DFT results

MnGaO3 (P-1), temperature: 300; PET-OMat, anharmonic (SCPH), at 300 K, on a structure that the potential relaxed and DFT didn't; volume at 300 K from SCPH with a machine-learned potential: 11.58 Å3/atom; SCPH vibrational entropy S_vib at 300 K (MLIP): 92.5 J/(mol K)
intermetallic Ba2RhAu (Amm2); r²SCAN; hull distance: 40 meV per atom; cohesive energy (E_coh): 3.70 eV atom⁻¹; Fermi-level density of states: 0.22 per eV per atom; bare electronic specific heat coefficient γ: 2.04 mJ/(mol K²); density: 7.73 g/cc; energy of formation including the spin-orbit interaction: -0.469 eV atom⁻¹